Calculated properties

We ran a learned potential, on slabs that it relaxed and DFT didn't on Si4O7Te (P-62c, no. 190) and found that its mean surface energy of the equilibrium shape, from slabs that a learned potential relaxed and DFT didn't is 0.81 J/m², its share of the equilibrium shape on its main form of face, from slabs that a learned potential relaxed and DFT didn't is 77 %, its flatness of the equilibrium shape, from slabs that a learned potential relaxed and DFT didn't is 1, its elongation of the equilibrium shape, from slabs that a learned potential relaxed and DFT didn't is 2.51 and its sphericity of the equilibrium shape, from slabs that a learned potential relaxed and DFT didn't is 0.83.
When Zn4Fe2O7 (P2_1/m, no. 11) is calculated with a learned potential, on slabs that it relaxed and DFT didn't, the mean surface energy of the equilibrium shape, from slabs that a learned potential relaxed and DFT didn't is 0.39 J/m², the share of the equilibrium shape on its main form of face, from slabs that a learned potential relaxed and DFT didn't is 27 %, the flatness of the equilibrium shape, from slabs that a learned potential relaxed and DFT didn't is 1.04, the elongation of the equilibrium shape, from slabs that a learned potential relaxed and DFT didn't is 2.49 and the sphericity of the equilibrium shape, from slabs that a learned potential relaxed and DFT didn't is 0.81.